{"compound": "BaCuSnGe2", "space_group": "I4mm", "method": "DFT-PBEsol", "energy of formation [eV/atom]": -0.4}
{"compound": "Sn2SiSe3S", "space_group": "Cm", "system": "Cm order with 33% unlike pairs", "method": "MACE-MPA-0 (machine-learned potential)", "energy of formation [eV/atom]": -0.4}
{"compound": "LiIr3", "space_group": "P6_3/mmc", "system": "no spin", "method": "DFT-r2SCAN", "energy of formation [eV/atom]": 0.0}
{"compound": "LaZrNO2", "space_group": "I2_12_12_1", "method": "DFT-r2SCAN", "remark": "doubtful: two programs disagree under PBEsol", "energy of formation [eV/atom]": -3.1}
{"compound": "Rb5SbS4Br2", "space_group": "Amm2", "method": "r2SCAN+rVV10", "energy of formation [eV/atom]": -1.3}
{"compound": "MgGeZn2O4", "space_group": "Pmm2", "method": "DFT-r2SCAN", "energy of formation [eV/atom]": -1.7}
{"compound": "paramontroseite VO2", "space_group": "Pnma", "method": "vdW-DF-C09", "remark": "doubtful: it includes the strain energy of another functional's geometry", "energy of formation [eV/atom]": -2.6, "lab value": "V2O4 (α, P21/c): formation enthalpy -341.1 kcal/mol (298 K)"}
{"compound": "Li3Pm2ErSe6", "space_group": "C2/m", "method": "DFT-r2SCAN", "energy of formation [eV/atom]": -1.9}
{"compound": "Ca2AgF6", "space_group": "P-1", "method": "DFT-r2SCAN", "energy of formation [eV/atom]": -3.2}
{"compound": "Ba2Cu3O4Cl2", "space_group": "I4/mmm", "method": "B3LYP", "energy of formation [eV/atom]": -1.8}
{"compound": "rhombohedral neodymium aluminate", "method": "DFT (LDA)", "energy of formation [eV/atom]": -3.7, "lab value": "formation enthalpy -1794.1 kJ/mol (perovskite, 298 K)"}
{"compound": "C6H6CdCl2N4", "space_group": "P2_1/c", "method": "r2SCAN+rVV10", "energy of formation [eV/atom]": -0.3}
{"compound": "Y3SnSe2", "space_group": "Immm", "method": "r2SCAN+rVV10", "energy of formation [eV/atom]": -1.7}
{"compound": "TiNb3C2N2", "space_group": "P4/mmm", "method": "PET-OMat-S (machine-learned potential)", "energy of formation [eV/atom]": -0.9}
{"compound": "KNaCa2I2Br4", "space_group": "Amm2", "method": "DFT-r2SCAN", "energy of formation [eV/atom]": -2.1}
{"compound": "RaSi2O2N2", "space_group": "Pbcn", "method": "DFT-r2SCAN", "energy of formation [eV/atom]": -2.2}